Q: What does r2SCAN+U give for the barium manganese tungsten oxide BaMnWO6 in P312?
A: The net magnetic moment is 0.33 μB/atom.

Q: What does HSE06 give for the (001) face of magnesium hafnium oxide MgHf2O5 in Cmcm (MgO-terminated, with O beneath, from the bulk band edges)?
A: The surface ionization energy is 6.69 eV.

Task: estimate the HSE06 + spin-orbit coupling result for free holes in δ-Y2Si2O7 in Pnma.
Answer: Seebeck coefficient at 600 K (doping 1e+18 per cm³) 753 μV/K, Seebeck coefficient at 600 K (doping 1e+19 per cm³) 555 μV/K, Seebeck coefficient at 600 K (doping 1e+20 per cm³) 356 μV/K and Seebeck coefficient at 600 K (doping 1e+21 per cm³) 155 μV/K

Task: estimate the r²SCAN result for Ba2Si3O8 in P21/c.
Answer: distance to the next valence band 0.00 eV